{"compound": "Li₂InCd", "space_group": "Fm3̄m, #225", "method": "r²SCAN", "volume of the unit cell [Å³]": 293.5, "number of atoms in the cell": 16}
{"compound": "TaNO₂F₆", "space_group": "C2/m, #12", "method": "rev-vdW-DF2", "conventional cell volume (20 atoms) [Å³]": 277.6}
{"compound": "NaBiS2", "space_group": "R3m", "method": "r²SCAN", "conventional cell volume (hexagonal axes) [Å³]": 292.7, "number of atoms in the cell": 12, "volume per atom [Å³]": 24.39}
{"compound": "B2 GdRh", "method": "r²SCAN", "cell volume (Z = 1) [Å³]": 41.28}
{"compound": "AlB3As4", "space_group": "Pmm2", "method": "PBE+D3(BJ)", "cell volume V (8 atoms) [Å³]": 154.1}
{"compound": "Zn4GeSiO8", "space_group": "I-4", "method": "MACE-MPA-0+D3(BJ) (machine-learned potential)", "unit cell volume [Å³]": 335.7, "number of formula units Z": 2}
{"compound": "Pb6Ge3Si5", "space_group": "R3m", "method": "r²SCAN", "cell volume (hexagonal axes) [Å³]": 1218, "number of atoms in the cell": 42}
{"compound": "Mg₂TaNi₃", "space_group": "P3̄m1, #164", "method": "r²SCAN", "unit cell volume [Å³]": 82.98, "number of atoms in the cell": 6}
{"compound": "Cr₂MoAu₁₂", "space_group": "I4/m, #87", "method": "PBEsol", "volume of the conventional unit cell (Z = 2) [Å³]": 493.8}
{"compound": "CaZn₂SiGe", "space_group": "Cmcm, #63", "method": "r²SCAN+SOC", "volume of the unit cell (Z = 4) [Å³]": 370.1, "volume per atom [Å³]": 18.50}
{"compound": "BGO (bismuth orthogermanate)", "method": "r²SCAN", "cell volume V (76 atoms) [Å³]": 1172}
{"compound": "W2Se3S", "space_group": "P-6m2", "method": "r²SCAN+rVV10", "unit-cell volume [Å³]": 239.9, "number of atoms in the cell": 12}
{"compound": "Pd₈Ni₃Pt", "space_group": "P1, #1", "method": "PBEsol", "unit cell volume [Å³]": 165.1, "number of formula units Z": 1, "volume per atom [Å³]": 13.76}
{"compound": "Sc₂BiAlO₆", "space_group": "R3, #146", "method": "MACE-MPA-0+D3(BJ) (machine-learned potential)", "unit cell volume (hexagonal axes, Z = 3) [Å³]": 348.9}
{"compound": "MnAlB4", "space_group": "P6/mmm", "method": "r²SCAN", "conventional cell volume (6 atoms) [Å³]": 50.16}
{"compound": "Ti3NbN4", "space_group": "I4/mmm", "method": "HISS", "unit-cell volume (Z = 2) [Å³]": 152.8}
{"compound": "ScGaO", "space_group": "Pc, #7", "method": "r²SCAN", "volume of the conventional unit cell (72 atoms) [Å³]": 1029}
{"compound": "CdSb₂S₄", "space_group": "C2/m, #12", "method": "r²SCAN+rVV10", "conventional cell volume [Å³]": 376.9, "number of formula units Z": 2, "volume per atom [Å³]": 26.92}
{"compound": "Ba₂ZrS₆", "space_group": "P4₂/nmc, #137", "method": "r²SCAN+rVV10", "volume of the conventional unit cell [Å³]": 437.9, "number of formula units Z": 2}
{"compound": "Ti₃NiRh₂", "space_group": "P4/mmm, #123", "method": "r²SCAN", "cell volume (Z = 1) [Å³]": 85.62}
{"compound": "LaAgZnAs₂", "space_group": "P3m1, #156", "method": "r²SCAN+rVV10", "cell volume V [Å³]": 112.5, "number of formula units Z": 1}
{"compound": "BiIn₂S₄", "space_group": "Imma, #74", "method": "r²SCAN+rVV10", "unit cell volume (Z = 4) [Å³]": 717.1}
{"compound": "MgZnO₂", "space_group": "C2/m, #12", "method": "rigid-ion Morse (force field)", "conventional cell volume [Å³]": 297.2, "number of formula units Z": 8, "volume per atom [Å³]": 9.287}
{"compound": "ordered InP₀.₄As₀.₆", "space_group": "I4̄m2, #119", "method": "PBEsol", "unit cell volume (20 atoms) [Å³]": 540.8}